crystal	space group	functional	result
BaAg5Al2	Immm	r2SCAN	width of hyperbolic range 0.00 eV; mean interband ε2 from 800 to 2500 nm 41
zincblende BeTe	-	r²SCAN with the gap of HSE06, with independent particles	film's extinction coefficient k at 365 nm 0.00; film's refractive index n at 365 nm 3.05
Hf2TiS3	P-62c	PBEsol	volume 16.0 Å³/atom
Fe2Pt3	Fdd2	r2SCAN	nearest neighbours (Fe–Pt) 2.56 Å
CsFeCl3·2H2O	Pcca	r²SCAN+U	field gradient Vzz (Cs) -4.77 ×10²¹ V/m²; field gradient's asymmetry (Cs) 0.09; quadrupole coupling size (Cs) 0.396 MHz; highest NQR line (Cs) 0.085 MHz; field gradient Vzz (Fe) 20.1 ×10²¹ V/m²; field gradient's asymmetry (Fe) 0.17
In3As2Sb	Cmc21	PET-OMAD-S (machine-learned potential)	volume 30.3 Å³/atom
Ba3P2O2S6	P-3m1	r2SCAN	r2SCAN gap without the coupling 2.41 eV
CaYRh2In4	Amm2	r2SCAN	formation energy -0.68 eV/atom